Computed values

Q: What does DFT (r2SCAN) give for the (121) surface of CrAu4 [I4/m]?
A: The energy of hydrogen adsorption with the regularized-restored SCAN (r²SCAN) functional is -0.098 eV.